P1 Ta1 (space group P-6m2)
functional: optB88-vdW
cell volume V (2 atoms): 32.12 Å³

C4 Ge1 Pb2 Si2 Sn1 (space group P1)
functional: GGA-PBEsol
cell volume V: 160.4 Å³
number of formula units Z: 1
volume per atom: 16.04 Å³

Li1 S2 Sc1 (space group R-3m)
functional: r²SCAN
cell volume V (hexagonal axes): 215.2 Å³
number of atoms in the cell: 12

Ba1 La2 Se3 (space group P-3m1)
functional: HSE
cell volume V: 182.5 Å³
number of atoms in the cell: 6

Al3 B1 N4 (space group Pmm2)
functional: r²SCAN
cell volume V: 73.84 Å³
number of atoms in the cell: 8

Al1 Li1 O2 (space group P6_3/mmc)
functional: r²SCAN
cell volume V: 77.67 Å³
number of formula units Z: 2

Sr2PtO4 (space group Cmmm)
functional: HSE
cell volume V: 234.4 Å³
number of atoms in the cell: 14
volume per atom: 16.74 Å³

CsFeO2 (space group I-42d)
functional: r²SCAN
cell volume V (Z = 4): 293.6 Å³
volume per atom: 18.35 Å³

Ir2 Y3 Zn9 (space group Immm)
functional: r²SCAN
cell volume V (28 atoms): 481.3 Å³

Pb5Cd2Se2Te5 (space group R3m)
functional: GFN1-xTB (tight binding)
cell volume V (hexagonal axes): 1197 Å³
number of atoms in the cell: 42

Ge4 S2 Se1 Te1 (space group Pm)
functional: rev-vdW-DF2
cell volume V: 188.5 Å³
number of formula units Z: 1
volume per atom: 23.56 Å³

Fe5 Mn1 Ni2 (space group P4_2/mmc)
functional: MEAM (force field)
cell volume V (Z = 2): 187.6 Å³